Calculated properties

Within r2SCAN meta-GGA, Pd3Zn2O8 [C2/m, No. 12] is found to have a wavenumber of the most intense infrared band of 500 cm⁻¹, an infrared intensity IIR of the strongest IR-active phonon of 1300 km/mol, an IR intensity summed over all modes of 7238 km/mol and a highest LO frequency of the IR-active modes of 688 cm⁻¹.
Ba2OSe [P4/nmm, No. 129] was studied in r2SCAN+rVV10 and r2SCAN, where its wavenumber of the most intense infrared band equals 252 cm⁻¹, its infrared intensity IIR of the strongest IR-active phonon equals 1045 km/mol, its IR intensity summed over all modes equals 2109 km/mol and its highest LO frequency of the IR-active modes equals 457 cm⁻¹.
Ag3Zr2F14 [P-1] was studied in r2SCAN and HSE06, where its wavenumber of the most intense infrared band equals 530 cm⁻¹, its infrared intensity IIR of the strongest IR-active phonon equals 1059 km/mol, its IR intensity summed over all modes equals 8078 km/mol and its highest LO frequency of the IR-active modes equals 663 cm⁻¹.
Within r2SCAN meta-GGA, HoKRb2F6 [P21/c, No. 14] is found to have a wavenumber of the most intense infrared band of 376 cm⁻¹, an infrared intensity IIR of the strongest IR-active phonon of 314 km/mol, an IR intensity summed over all modes of 1773 km/mol and a highest LO frequency of the IR-active modes of 441 cm⁻¹.
MnAg2F6 [P-3, No. 147] was studied in r2SCAN+U and HSE06, where its wavenumber of the most intense infrared band equals 568 cm⁻¹, its infrared intensity IIR of the strongest IR-active phonon equals 1395 km/mol, its IR intensity summed over all modes equals 2518 km/mol and its highest LO frequency of the IR-active modes equals 659 cm⁻¹.
weberite-type GaMgAg2F7 was studied in r2SCAN meta-GGA, where its wavenumber of the most intense infrared band equals 246 cm⁻¹, its infrared intensity IIR of the strongest IR-active phonon equals 291 km/mol, its IR intensity summed over all modes equals 2483 km/mol and its highest LO frequency of the IR-active modes equals 596 cm⁻¹.
breyite (monocalcium silicate) was studied in r2SCAN meta-GGA, where its wavenumber of the most intense infrared band equals 958 cm⁻¹, its infrared intensity IIR of the strongest IR-active phonon equals 386 km/mol, its IR intensity summed over all modes equals 3216 km/mol and its highest LO frequency of the IR-active modes equals 1103 cm⁻¹.
Sr3TeSe2 [P-3m1, No. 164] was studied in r2SCAN+rVV10 and r2SCAN, where its wavenumber of the most intense infrared band equals 134 cm⁻¹, its infrared intensity IIR of the strongest IR-active phonon equals 714 km/mol, its IR intensity summed over all modes equals 1101 km/mol and its highest LO frequency of the IR-active modes equals 194 cm⁻¹.
Lu2GeO5 [C2/c] was studied in r2SCAN meta-GGA, where its wavenumber of the most intense infrared band equals 549 cm⁻¹, its infrared intensity IIR of the strongest IR-active phonon equals 671 km/mol, its IR intensity summed over all modes equals 5416 km/mol and its highest LO frequency of the IR-active modes equals 863 cm⁻¹.
Within r2SCAN meta-GGA, silver(I) selenite (Ag2SeO3) [P21/c, No. 14] is found to have a wavenumber of the most intense infrared band of 644 cm⁻¹, an infrared intensity IIR of the strongest IR-active phonon of 686 km/mol, an IR intensity summed over all modes of 2345 km/mol and a highest LO frequency of the IR-active modes of 757 cm⁻¹.
Within r2SCAN meta-GGA, RbBe2B2O4(BO3) [Pmn21] is found to have a wavenumber of the most intense infrared band of 1172 cm⁻¹, an infrared intensity IIR of the strongest IR-active phonon of 1159 km/mol, an IR intensity summed over all modes of 11113 km/mol and a highest LO frequency of the IR-active modes of 1581 cm⁻¹.